Computed values

At the r²SCAN level, YMnInS3 (Pnma) shows a V_zz at the Y nucleus of 7.55 ×10²¹ V/m², a η of the EFG at Y of 0.56, a V_zz at the Mn nucleus of -5.35 ×10²¹ V/m², a η of the EFG at Mn of 0.50, a magnitude of the Mn quadrupole coupling constant of 42.7 MHz and a max. NQR freq. (Mn) of 12.3 MHz.
At the GGA-PBEsol level, Mg1 Pb1 S2 Se2 Zn2 (Cm) shows an average of the 4 shortest interatomic distances from the Pb site of 2.810 Å.
According to r²SCAN, Ag1 Hf1 S4 Sc1 (Imma) has a centroid of the Ag-projected phonon DOS of 85 cm⁻¹, a centroid of the Sc-projected phonon DOS of 204 cm⁻¹, a centroid of the Hf-projected phonon DOS of 105 cm⁻¹ and a centroid of the S-projected phonon DOS of 252 cm⁻¹.
At the r²SCAN with HSE06 band edges level, S on F's site in Ba2ZnF6 (I4/mmm) (site 4c at 0 0.5 0) (remark: further charges may be stable) shows a no. of unpaired electrons for defect charge +2 of 1, a no. of unpaired electrons for defect charge +1 of 0.00, a no. of unpaired electrons for defect charge 0 of 1 and a no. of unpaired electrons for defect charge -1 of 0.00.
At the HSE level, the Va_Al defect in ordered Ga0.5Al1.5O3 (R-3) (on the 6c site with fractional coordinates (0, 0, 0.43)) shows a (-2/-3) CTL above the VBM of 2.37 eV and a (-2/-3) CTL below the CBM of 4.51 eV.
According to r²SCAN with HSE06 band edges, the Sb_Sn defect in Ba4 O10 Sn3 (I4/mmm) (lattice site 4e (0, 0, 0.14), growth environment where the defect forms most readily) (remark: further charges may be stable) has an energy of defect formation with the Fermi level at the gap centre of -1.45 eV.
At the r²SCAN level, Al2 Sb1 Y5 (I4/mcm) shows a V_zz at the Sb nucleus of 1.43 ×10²¹ V/m², a η of the EFG at Sb of 0.00 and a magnitude of the Sb quadrupole coupling constant of 18.7 MHz.
According to GGA-PBEsol, In4 Li5 (P-3m1) has an E_f of -0.33 eV atom⁻¹.
At the MACE-MPA-0 (machine-learned potential) level, Ca1 O6 Ru2 (P-31m) shows an E_f of -1.57 eV atom⁻¹.
According to rVV10, MgTl2S4 (R-3m) (remark: doubtful: the gap is so narrow that the bands may be crossed or inverted) has a calculated energy gap of 0.14 eV.
At the r²SCAN level, a (102)-oriented surface of Cd1 Cu4 S8 Sn2 Zn1 (P-42m) (outermost layer a half-occupied layer of S, subsurface Cu2ZnSnS2, from the bulk band edges) shows a conduction band minimum below the vacuum level of 5.12 eV.
According to r²SCAN+SOC, holes in the valence band of X2-yttrium orthosilicate has a thermoelectric power at 300 K and a carrier density of 1e+18 cm⁻³ of 717 μV K⁻¹, a thermoelectric power at 300 K and a carrier density of 1e+19 cm⁻³ of 518 μV K⁻¹, a thermoelectric power at 300 K and a carrier density of 1e+20 cm⁻³ of 320 μV K⁻¹ and a thermoelectric power at 300 K and a carrier density of 1e+21 cm⁻³ of 118 μV K⁻¹.